DFT results

| compound | symmetry | method | energy of formation [eV per atom] |
|---|---|---|---|
| HK3OS4W | No. 31 | r2SCAN+rVV10 | -1.3 |